Task: estimate the r2SCAN result for PtMo12Ge3 (Pmmm).
Answer: electrons per atom (filled shells, Ge 4p) 2.9 and band centre from the Fermi level (filled shells, Ge 4p) -4.43 eV